At the r2SCAN+U level, monoclinic AlVW2O8 (aluminum vanadium tungsten oxide) (P2/c) shows a square root of the per-axis mean-square displacement (MSD) of Al at 298 K of 0.061 Å, a square root of the per-axis mean-square displacement (MSD) of V at 298 K of 0.056 Å, a square root of the per-axis mean-square displacement (MSD) of W at 298 K of 0.051 Å and a square root of the per-axis mean-square displacement (MSD) of O at 298 K of 0.068 Å.

According to r2SCAN meta-GGA, Ni20Ga3B6 (Fm-3m) has a square root of the per-axis mean-square displacement (MSD) of Ni at 298 K of 0.067 Å, a square root of the per-axis mean-square displacement (MSD) of Ga at 298 K of 0.083 Å and a square root of the per-axis mean-square displacement (MSD) of B at 298 K of 0.072 Å.

According to r2SCAN+rVV10, orthorhombic LiSb2F7 (Pnma) has a square root of the per-axis mean-square displacement (MSD) of Li at 298 K of 0.131 Å, a square root of the per-axis mean-square displacement (MSD) of Sb at 298 K of 0.106 Å and a square root of the per-axis mean-square displacement (MSD) of F at 298 K of 0.151 Å.

At the r2SCAN+U level, orthorhombic SrMn3(PO4)3 (Imma) shows a square root of the per-axis mean-square displacement (MSD) of Sr at 298 K of 0.092 Å, a square root of the per-axis mean-square displacement (MSD) of Mn at 298 K of 0.079 Å, a square root of the per-axis mean-square displacement (MSD) of P at 298 K of 0.068 Å and a square root of the per-axis mean-square displacement (MSD) of O at 298 K of 0.090 Å.

According to r2SCAN meta-GGA, orthorhombic Na2ZnSiO4 (sodium zinc orthosilicate) (Pna2_1) has a square root of the per-axis mean-square displacement (MSD) of Na at 298 K of 0.129 Å, a square root of the per-axis mean-square displacement (MSD) of Zn at 298 K of 0.091 Å, a square root of the per-axis mean-square displacement (MSD) of Si at 298 K of 0.079 Å and a square root of the per-axis mean-square displacement (MSD) of O at 298 K of 0.108 Å.

At the r2SCAN meta-GGA level, clinopyroxene CaMgGe2O6 shows a square root of the per-axis mean-square displacement (MSD) of Ca at 298 K of 0.082 Å, a square root of the per-axis mean-square displacement (MSD) of Mg at 298 K of 0.074 Å, a square root of the per-axis mean-square displacement (MSD) of Ge at 298 K of 0.065 Å and a square root of the per-axis mean-square displacement (MSD) of O at 298 K of 0.083 Å.

At the r2SCAN+rVV10 level, tetragonal Ba2Ca2P2O (I4/mmm) shows a square root of the per-axis mean-square displacement (MSD) of Ba at 298 K of 0.100 Å, a square root of the per-axis mean-square displacement (MSD) of Ca at 298 K of 0.096 Å, a square root of the per-axis mean-square displacement (MSD) of P at 298 K of 0.094 Å and a square root of the per-axis mean-square displacement (MSD) of O at 298 K of 0.089 Å.

At the r2SCAN+U level, rhombohedral Ba4Mn3HfO12 (barium manganese hafnium oxide) (R-3m) shows a square root of the per-axis mean-square displacement (MSD) of Ba at 298 K of 0.079 Å, a square root of the per-axis mean-square displacement (MSD) of Mn at 298 K of 0.056 Å, a square root of the per-axis mean-square displacement (MSD) of Hf at 298 K of 0.055 Å and a square root of the per-axis mean-square displacement (MSD) of O at 298 K of 0.080 Å.

According to r2SCAN meta-GGA, rhombohedral BiMg2ScO6 (bismuth magnesium scandium oxide) (R3) has a square root of the per-axis mean-square displacement (MSD) of Bi at 298 K of 0.055 Å, a square root of the per-axis mean-square displacement (MSD) of Mg at 298 K of 0.072 Å, a square root of the per-axis mean-square displacement (MSD) of Sc at 298 K of 0.064 Å and a square root of the per-axis mean-square displacement (MSD) of O at 298 K of 0.073 Å.

According to r2SCAN+rVV10, orthorhombic K3NbS4 (potassium niobium sulfide) (Pnma) has a square root of the per-axis mean-square displacement (MSD) of K at 298 K of 0.173 Å, a square root of the per-axis mean-square displacement (MSD) of Nb at 298 K of 0.121 Å and a square root of the per-axis mean-square displacement (MSD) of S at 298 K of 0.158 Å.

According to r2SCAN meta-GGA, cubic CaMgIn2 intermetallic (Fm-3m) has a square root of the per-axis mean-square displacement (MSD) of Ca at 298 K of 0.140 Å, a square root of the per-axis mean-square displacement (MSD) of Mg at 298 K of 0.136 Å and a square root of the per-axis mean-square displacement (MSD) of In at 298 K of 0.140 Å.

According to r2SCAN meta-GGA, cubic Ba3Ta4O12 (barium tantalum oxide) (Im-3m) has a square root of the per-axis mean-square displacement (MSD) of Ba at 298 K of 0.069 Å, a square root of the per-axis mean-square displacement (MSD) of Ta at 298 K of 0.050 Å and a square root of the per-axis mean-square displacement (MSD) of O at 298 K of 0.073 Å.

According to r2SCAN meta-GGA, MgSc2S4 (Fd-3m) has a square root of the per-axis mean-square displacement (MSD) of Mg at 298 K of 0.099 Å, a square root of the per-axis mean-square displacement (MSD) of Sc at 298 K of 0.094 Å and a square root of the per-axis mean-square displacement (MSD) of S at 298 K of 0.092 Å.

At the r2SCAN meta-GGA level, orthorhombic Ga4SnO7 (gallium tin oxide) (Pmn2_1) shows a square root of the per-axis mean-square displacement (MSD) of Ga at 298 K of 0.090 Å, a square root of the per-axis mean-square displacement (MSD) of Sn at 298 K of 0.100 Å and a square root of the per-axis mean-square displacement (MSD) of O at 298 K of 0.112 Å.

At the r2SCAN meta-GGA level, trigonal Rb2ZrF6 (rubidium hexafluorozirconate) (P-3m1) shows a square root of the per-axis mean-square displacement (MSD) of Rb at 298 K of 0.142 Å, a square root of the per-axis mean-square displacement (MSD) of Zr at 298 K of 0.111 Å and a square root of the per-axis mean-square displacement (MSD) of F at 298 K of 0.171 Å.

At the r2SCAN+U level, trigonal Ag2FeAlO4 (silver iron aluminum oxide) (P-3m1) shows a square root of the per-axis mean-square displacement (MSD) of Ag at 298 K of 0.085 Å, a square root of the per-axis mean-square displacement (MSD) of Fe at 298 K of 0.070 Å, a square root of the per-axis mean-square displacement (MSD) of Al at 298 K of 0.065 Å and a square root of the per-axis mean-square displacement (MSD) of O at 298 K of 0.072 Å.